First-principles data

- iron arsenide (space group P6₃/mmc): PET-OMat-S (machine-learned potential) (remark: not the ground state) cell volume (4 atoms) 56.83 Å³
- MnP-type rhodium germanide: r2SCAN volume of the conventional unit cell 121.0 Å³, number of atoms in the cell 8
- SnNb₃Se₆ (space group P6₃22): r2SCAN volume of the unit cell (20 atoms) 481.0 Å³, volume per atom 24.05 Å³
- InGaTe₃ (space group Cc): HSE06 volume of the unit cell 693.4 Å³, number of formula units Z 4